Computed values

Li3Ni2SbO6 (space group C2/m) by AM05 → conventional cell volume (24 atoms) 227.4 Å³
USn$_2$ (space group Cmmm) by DFT-PBEsol → volume of the unit cell 288.5 Å³, number of atoms in the cell 12
SrSm$_4$S$_5$F$_5$ (space group I4/mmm) by DFT-r2SCAN → unit cell volume (60 atoms) 1068 Å³, volume per atom 17.80 Å³
pyrochlore-type scandium disilicate by r2SCAN0 → unit cell volume (88 atoms) 786.7 Å³, volume per atom 8.940 Å³
Ti3Mo2 (space group R-3m) by LAK → unit cell volume (hexagonal axes, 15 atoms) 254.8 Å³
Na$_3$BN$_2$ (space group P2$_1$/c) by DFT-r2SCAN → unit cell volume 324.0 Å³, number of formula units Z 4, volume per atom 13.50 Å³
Sc$_4$Ga$_3$N$_7$ (space group R3m) by HSE12s → unit cell volume (hexagonal axes, 42 atoms) 435.1 Å³
MgAg2In (space group Fm-3m) by DFT-PBEsol → cell volume V 295.3 Å³, number of atoms in the cell 16
CuCr$_2$Se$_3$Br (space group R$\bar{3}$m) by DFT-r2SCAN → unit cell volume (hexagonal axes) 881.2 Å³, number of formula units Z 6
GaGe (space group I$\bar{4}$m2) by PET-OMAD-S (machine-learned potential) → unit cell volume (Z = 2) 72.48 Å³
DyRh3B (space group Pm-3m) by DFT-PBEsol → volume of the unit cell 71.15 Å³, number of formula units Z 1
Cd$_4$Se$_3$Te (space group P3m1) by bond-order (force field) → unit cell volume 232.4 Å³, number of formula units Z 1
CoPS3 (space group C2/m) by DFT-PBE → volume of the unit cell 416.2 Å³, number of atoms in the cell 20
Sc$_2$Zr$_3$WN$_6$ (space group C2/m) by DFT-r2SCAN → volume of the unit cell (Z = 4) 546.7 Å³
Mg3CdS4 (space group Pmn21) by DFT-HSE06 → cell volume 373.9 Å³, number of formula units Z 2, volume per atom 23.37 Å³
Mo$_{26}$Sn (space group Im$\bar{3}$m) by DFT-r2SCAN → volume of the unit cell 852.7 Å³, number of atoms in the cell 54, volume per atom 15.79 Å³